formula	symmetry	method	bulk modulus B_0 [GPa]
AuCdGaTe3	Cm	DFT (PBEsol)	49